First-principles data

| crystal | symmetry | case | theory | result | measured |
|---|---|---|---|---|---|
| FSY | Pnma, orthorhombic | - | r2SCAN | energy above hull 30 meV/atom; cohesive energy 5.97 eV/atom; density 3.78 g/cm³ | FSY (hexagonal β, P63/mmc): density = 3.97 g/cm³ (X-ray density) |
| Ga₂Ir₃La₃ | Cmcm, orthorhombic | - | r2SCAN | resistivity times mean free path along worst axis 61.1 ×10⁻¹⁶ Ω m² | - |
| Ca₁₁Fe₂N₁₀ | Cm, monoclinic | - | r2SCAN | formation energy -0.89 eV/atom | - |
| AsHfP | P4/nmm, tetragonal | - | r2SCAN | elastic constant (C11) 215 GPa; elastic constant (C12) 89.4 GPa; elastic constant (C13) 71.7 GPa; elastic constant (C33) 262 GPa; elastic constant (C44) 30.9 GPa; elastic constant (C66) 101 GPa | - |
| full-Heusler Ni2HfSn | Fm-3m | - | PBEsol + spin-orbit coupling | highest phonon energy 24 meV | - |
| MoS₄Se₂Ti₂ | P-6m2, hexagonal | - | optB86b-vdW | density of states within about 0.2 eV of the Fermi level 0.478 states/eV per atom | - |
| PdAsO4·H2O | C2/c | - | HSE06 | calculated least direct gap 2.84 eV | - |
| RhRu₂Zr₄ | R-3m, rhombohedral | - | r2SCAN | unscreened plasma energy of free electrons 4.42 eV; lowest plasmon 12.15 eV; sunlight absorbed by an opaque piece 44 %; daylight through a 10 nm film 26 %; width of hyperbolic range 0.00 eV; mean interband ε2 from 800 to 2500 nm 22 | - |
| Bi4SSeTe4 | Pm | - | r2SCAN+D3(BJ) | calculated smallest direct gap 0.993 eV | - |
| KLaTe2 | R-3m | - | r2SCAN+rVV10 | bulk modulus 29 GPa | - |
| F₈MgMn₃ | Pm-3m, cubic | - | r2SCAN+U | field gradient's asymmetry (F) 0.48 | - |
| Sr2FeAuO6 | C2/m | - | r2SCAN+U | electron density of states mass 1.0 m_e; effective density of conduction states at 300 K 2.6e+19 per cm³; distance to the next conduction band of its spin 0.73 eV; hole mass 2.2 m_e; hole density of states mass 2.9 m_e; effective density of valence states at 300 K 1.2e+20 per cm³ | - |
| beta-Si3N4 | P63/m | B on Si's site next to interstitial H | HSE06 | transition level above valence band (0/-2) 4.12 eV; transition level below conduction band (0/-2) 1.66 eV | - |
| Hf₂Ni | I4/mcm, tetragonal | - | r2SCAN | states at Fermi level with spin-orbit coupling 0.59 per eV per atom; cohesive energy with spin-orbit coupling 5.86 eV/atom | - |
| CHo₆Tl₂(110) surface | Fm-3m, cubic | - | r2SCAN | work function 3.26 eV | - |
| Aurivillius-phase Bi₂Nb₂O₉Pb | Cmc2₁, orthorhombic | - | r2SCAN with the gap of HSE06, with independent particles | film's extinction coefficient k at 248 nm 0.37; film's refractive index n at 248 nm 3.28 | - |
| trigonal SiO₂(10-10)/rhombohedral AlF₃(0001), coincidence cell 3 | - | - | r2SCAN+rVV10 with HSE06 band edges | valence offset (film less substrate) 2.27 eV; conduction offset (film less substrate) -0.608 eV | - |
| Ag2Au7In2 | Immm | - | r2SCAN | bulk modulus 117 GPa | - |
| CoNiSi | Pnma | double counting: fixed, bands: r2scan, kelvin: 600 | r2SCAN+DMFT at 600 K with a fixed double counting | magnetic ions' share of the states at the poorer edge of the gap by DMFT, taken as 0 if there is no gap or a wide band sets it 0.00 % | - |
| SSe₃Sn₂(100) surface | P-1, triclinic | outermost layer 3 Se, subsurface S, from the bulk band edges | HSE06 | surface electron affinity 5.47 eV | - |
| Ag₃SnY₂ | Fmmm, orthorhombic | - | r2SCAN | nearest neighbours (Ag–Ag) 2.71 Å; nearest neighbours (Ag–Sn) 2.74 Å; nearest neighbours (Y–Ag) 3.20 Å | - |
| Cu₂InMg | P6₃/mmc, hexagonal | - | r2SCAN | absorption of a small sphere in water (400 to 700 nm) 15 μm²/μm³; absorption of a small sphere in water (700 to 1350 nm) 4.6 μm²/μm³ | - |
| RbNaIrBr6 | P312 | - | r2SCAN+rVV10 | electron mass (in the ab plane) 6.2 m_e; electron mass (along c) 12 m_e | - |
| Fe3Pt2 | I4/mmm | - | r2SCAN+DMFT at 600 K with a fixed double counting | magnetic ions' share of the states at the poorer edge of the gap by DMFT, taken as 0 if there is no gap or a wide band sets it 0.00 %; mean lasting moment of the Fe atoms by DMFT 2.28 μB | - |